Computed values

Compound; Symmetry; Case; Method; Remark; Result; experiment
rhombohedral AgBiSe2; R-3m; -; DFT (r2SCAN); -; "shear modulus 20.0 GPa; Young's modulus 54.1 GPa; Poisson's coefficient ν 0.35; mass per unit volume 7.93 g/cm^3; bulk modulus (K) 60.8 GPa; universal anisotropy 0.31"; AgBiSe2 (room-temperature phase, hexagonal, P-3m1): density = 7.94 g/cm³ (298 K, X-ray)
2H-tungsten disulfide; No. 194; Cl interstitial; r²SCAN+rVV10 with HSE06 band edges; -; "(+/-) thermodynamic transition level above the valence band edge 0.40 eV; (+/-) thermodynamic transition level below the conduction band edge 1.17 eV"; -
Na4FeO3; No. 9; -; r²SCAN+U; -; hole effective mass at 6° from the a* axis 39 m0; -
Sc4NiAg3; P4/mmm; -; DFT (r2SCAN); -; bulk elastic modulus 95 GPa; -
(010)-oriented Hg3CdSe4 surface; No. 31; -; r²SCAN+rVV10; -; specific surface energy 0.3 J/m²; -
SrSn4(PO4)6; R-3; -; DFT (r2SCAN); -; "percent change in lattice parameter a per 1% change in volume 0.47; percent c-axis strain at 1% volumetric strain 0.07"; -
Ag3TiF7; Cm; -; DFT (PBEsol); -; "minimum optical phonon frequency ω_min at the Γ point (imaginary modes negative) 31.94 1/cm; ⟨ε∞⟩ 3.809; direction-averaged n(0) 1.952"; -
Ba2PdAu3Zn4; No. 115; -; DFT (r2SCAN); -; "plasma frequency ωp 4.39 eV; √⟨v_F²⟩ 5.92 ×10⁵ m/s; bulk resistivity × electron mean free path 16.3 ×10⁻¹⁶ Ω m²; plasma frequency along the direction where it is lowest 3.28 eV; maximum Drude plasma frequency 4.85 eV; resistivity–mean free path product along the best axis 13.5 ×10⁻¹⁶ Ω m²"; -
Al2VO5; No. 63; -; GW (G0W0 from r²SCAN); -; "separation of the spin-resolved valence band edges Ev↑ and Ev↓ 2.70 eV; absolute energy difference between the majority- and minority-spin CBMs 0.84 eV; quasiparticle residue at the top of the valence band 0.68; quasi-particle pole strength at the conduction band bottom 0.68"; -
VWSi2; No. 107; -; DFT (r2SCAN); -; "mass per unit volume 7.84 g/cm^3; ΔE vs. competing phases 346 meV atom⁻¹; cohesive energy 5.58 eV per atom; total DOS at the Fermi energy 0.63 per eV per atom"; -
(021)-oriented Ba3LaIr2O9 surface; No. 15; top layer La, then Ba; DFT (r2SCAN); -; vacuum work function 2.1 eV; -
(0001)-oriented Zr5S8 surface; No. 166; top layer 3 S, then S; DFT (r2SCAN); -; vacuum work function 5.3 eV; -
Y2BiO2; No. 139; +4.5% strain along the [100] axis, no transverse cell relaxation; r²SCAN+SOC; doubtful; strain energy Es 14.93 meV atom⁻¹; -
Mn2Co3Zn3; No. 47; -; DFT (r2SCAN); -; "free-carrier plasma energy without interband screening 4.91 eV; minimum principal-axis bare plasma energy ħω_p,min 4.33 eV; lowest plasmon energy ħω_pl 14.42 eV; plasmonic figure of merit −ε′/ε″ at 633 nm 0.24; αs (opaque sample) 38 %; visible light transmittance of a 10 nm film 24 %"; -
CaRu4P3; No. 123; 99Ru Mössbauer spectrum; DFT (r2SCAN); -; "Ru isomer shift relative to Ru metal -0.47 mm/s; electric quadrupole interaction parameter eQV_zz for ruthenium 0.20 mm/s; principal component of the electric field gradient at the ruthenium site 2.60 ×10²¹ V/m²; EFG asymmetry parameter η at the Ru site 0.45"; -
KLiHgSe2; C2/m; -; hybrid DFT (HSE06); -; "calculated smallest direct band-gap energy Eg,dir 1.62 eV; calculated energy gap including spin-orbit interaction 1.53 eV; calculated smallest direct gap including spin–orbit coupling (SOC) 1.53 eV"; -